GGA-PBEsol gives the (10-10) surface of 2H-CuGaO2 [P63/mmc] (12.7 Å film) a surface electron affinity of 4.15 eV.
r²SCAN gives Pm4Bi2O9 [Cm] a density ρ of 7.38 g/cm³ and a decomposition energy (negative if stable) of 24 meV/atom.
r²SCAN+rVV10 predicts that Pb2TiO4 [Imm2] has a ΔE_f of -2.18 eV per atom.
r²SCAN gives KCuH2 [I4/mcm] a density ρ of 2.78 g/cm³, a decomposition energy (negative if stable) of 130 meV/atom and an E_coh of 2.42 eV per atom.